First-principles data

tetragonal Y2Pd3PtSi4 [P-4m2, no. 115]
functional: r2SCAN meta-GGA
computed band gap with SOC: 0.00 eV

CoV2S4 [C2/m], (20-1) surface, ending in S over VS
functional: r2SCAN meta-GGA
half the trace of the surface stress tensor (tensile positive): 1.0 N/m

triclinic C4H8CuO6 [P-1, no. 2]
functional: r2SCAN+rVV10
θCW: -99 K

hexagonal Au3Ge [P63/mmc, no. 194]
functional: AM05
density of states within about 0.2 eV of the Fermi energy: 0.294 states/eV per atom

tetragonal Pt8Ni [I4/mmm, no. 139], (001) slab, 3.9 Å film
functional: PBEsol+DMFT
largest long-lived d-shell local moment in the paramagnetic state: 0.692 μ_B
largest instantaneous d-shell moment m_inst: 1.061 μ_B

rhombohedral RbSn2(PO4)3 [R-3, no. 148]
functional: r2SCAN meta-GGA
per-atom electron population of the occupied P(3p) states: 1.1
barycentre of the filled part of the P 3p band referenced to the valence band edge Ev: -4.81 eV
per-atom electron population of the occupied O(2p) states: 5.1
barycentre of the filled part of the O 2p band referenced to the valence band edge Ev: -2.46 eV

triclinic C12H26Cl2N6O12Pd [P-1, no. 2]
functional: r2SCAN+rVV10
average electron effective mass: 27.00 mₑ

tetragonal La6YAl [P4/mmm, no. 123]
functional: r2SCAN meta-GGA
distance between the nearest lanthanum and aluminum atoms: 3.55 Å
dNN(La–La): 3.55 Å
distance between the nearest lanthanum and yttrium atoms: 3.58 Å